[r2SCAN] TaCoRhGa (F-43m): threshold photon energy ħω_ib for interband absorption = 0.87 eV, opaque-surface solar absorptance α_sol = 49 %, daylight transmittance of a 10 nm film = 15 %, average interband contribution to Im(ε) in the 800–2500 nm range = 11